Simulation summary

formula	space group	case	functional	remark	result
BiPu4N3	Pm-3m, cubic	-	PET-OMat-S (machine-learned potential)	-	G_VRH 54.87 GPa; modulus of elasticity (Hill average) 136.9 GPa; elastic constant C11 218.9 GPa; elastic constant C12 25.95 GPa; elastic constant C44 36.90 GPa; polycrystalline Poisson's ratio ν (Hill average) 0.247
Ga4Cu2Fe	I4/mmm, tetragonal	-	hybrid DFT (HSE06)	-	G_VRH 60.65 GPa; modulus of elasticity (Hill average) 155.0 GPa; elastic constant C11 225.4 GPa; elastic constant C12 42.61 GPa; elastic constant C13 81.83 GPa; elastic constant C33 185.0 GPa
Cd3BeTe2Se2	Cmm2, orthorhombic	-	Hartree-Fock+SOC	-	G_VRH 21.92 GPa; modulus of elasticity (Hill average) 56.71 GPa; frequency of the highest optical mode at Γ in the computed cell 369.0 1/cm; alloy formation enthalpy from the P-43m parent compounds BeCd3Se4 and BeCd3Te4 21.00 meV per atom; polycrystalline Poisson's ratio ν (Hill average) 0.294; isotropic aggregate VP 3.831 km/s
YBaTe2	R-3m, rhombohedral	-	MACE-MPA-0 (machine-learned potential)	-	G_VRH 24.54 GPa; modulus of elasticity (Hill average) 62.21 GPa; elastic constant C11 74.19 GPa; elastic constant C12 22.97 GPa; elastic constant C13 35.46 GPa; elastic constant C33 65.69 GPa
Y3LaTe4F4	P2/m, monoclinic	-	PET-MAD-S 1.6 (machine-learned potential)	-	G_VRH 26.43 GPa; modulus of elasticity (Hill average) 69.49 GPa; frequency of the highest optical mode at Γ in the computed cell 396.9 1/cm; polycrystalline Poisson's ratio ν (Hill average) 0.314; isotropic aggregate VP 4.240 km/s; transverse sound velocity vt of the polycrystalline aggregate 2.206 km/s
HgCd5S5Se	P3m1, trigonal	-	PET-MAD-S 1.6 (machine-learned potential)	-	G_VRH 14.74 GPa; modulus of elasticity (Hill average) 40.79 GPa; elastic constant C11 79.66 GPa; elastic constant C12 51.01 GPa; elastic constant C13 44.21 GPa; elastic constant C33 86.68 GPa
Sc5RhAu4	P4/mmm	-	SevenNet-l3i5 (machine-learned potential)	-	G_VRH 24.47 GPa; modulus of elasticity (Hill average) 68.44 GPa; elastic constant C11 133.6 GPa; elastic constant C12 97.63 GPa; elastic constant C13 103.6 GPa; elastic constant C33 135.3 GPa
Ag2CaGeS4	I222, orthorhombic	-	PET-OMat-S (machine-learned potential)	-	G_VRH 9.90 GPa; modulus of elasticity (Hill average) 26.77 GPa; polycrystalline Poisson's ratio ν (Hill average) 0.352; isotropic aggregate VP 3.231 km/s; transverse sound velocity vt of the polycrystalline aggregate 1.542 km/s; elastic Debye temperature θD 182.2 K
Y2Ni3Cu	P63/mmc	-	PET-OMat-S (machine-learned potential)	-	G_VRH 41.53 GPa; modulus of elasticity (Hill average) 110.5 GPa; elastic constant C11 171.6 GPa; elastic constant C12 68.51 GPa; elastic constant C13 80.61 GPa; elastic constant C33 179.3 GPa
InCuCo2	P4/mmm, tetragonal	-	MACE-MPA-0 (machine-learned potential)	doubtful: it relaxed to a cell whose proportions differ from the given one's by over 8%	G_VRH 54.13 GPa; modulus of elasticity (Hill average) 143.0 GPa; elastic constant C11 186.6 GPa; elastic constant C12 123.0 GPa; elastic constant C13 113.0 GPa; elastic constant C33 143.6 GPa
cesium lead iodide dibromide (CsPbIBr2)	Pmn21, orthorhombic	-	PET-MAD-S 1.6 (machine-learned potential)	-	G_VRH 6.26 GPa; modulus of elasticity (Hill average) 16.33 GPa; frequency of the highest optical mode at Γ in the computed cell 138.7 1/cm; alloy formation enthalpy from the Pnma parent compounds CsPbBr3 and CsPbI3 8.892 meV per atom; polycrystalline Poisson's ratio ν (Hill average) 0.305; isotropic aggregate VP 2.101 km/s
In4P2NSb	Pmm2, orthorhombic	-	PET-OMAD-S (machine-learned potential)	-	G_VRH 28.13 GPa; modulus of elasticity (Hill average) 73.70 GPa; frequency of the highest optical mode at Γ in the computed cell 473.7 1/cm; alloy formation enthalpy from the Pmm2 parent compounds In4N3Sb and In4P3Sb 30.79 meV per atom; polycrystalline Poisson's ratio ν (Hill average) 0.310; Vickers hardness HV from an empirical formula 4.248 GPa
SrPdF6	Fm-3m	-	DFT (PBEsol)	-	G_VRH 18.45 GPa; modulus of elasticity (Hill average) 49.53 GPa; elastic constant C11 134.6 GPa; elastic constant C12 11.08 GPa; elastic constant C44 5.62 GPa
RbKCu2C4	P-4m2	1 + 1 superlattice	DFT (PBEsol)	doubtful: it relaxed to a cell whose proportions differ from the given one's by over 8%	G_VRH 15.54 GPa; modulus of elasticity (Hill average) 40.86 GPa; frequency of the highest optical mode at Γ in the computed cell 1966 1/cm; polycrystalline Poisson's ratio ν (Hill average) 0.315
GdPdZn2Al	Imm2	-	MACE-MPA-0 (machine-learned potential)	-	G_VRH 18.51 GPa; modulus of elasticity (Hill average) 51.27 GPa; polycrystalline Poisson's ratio ν (Hill average) 0.385; isotropic aggregate VP 3.646 km/s; transverse sound velocity vt of the polycrystalline aggregate 1.579 km/s; elastic Debye temperature θD 199.6 K
AgAlZrSe4	I-4	-	PET-OMAD-S (machine-learned potential)	-	G_VRH 9.08 GPa; modulus of elasticity (Hill average) 24.23 GPa; elastic constant C11 32.11 GPa; elastic constant C12 13.82 GPa; elastic constant C13 25.00 GPa; elastic constant C33 43.43 GPa